Calculated properties

ordered Cs$_{0.6}$Li$_{0.4}$Br (#44), neutral interstitial Li (Li$_{i}$), 30-atom supercell by HSE -> maximum atomic displacement in the host lattice 1.205 angstrom
CoSb$_{2}$Ti$_{6}$ (#189), neutral antisite Sb on the Ti sublattice (Sb$_{Ti}$) (14-fold site), 27-atom supercell by r²SCAN -> maximum atomic displacement in the host lattice 0.386 angstrom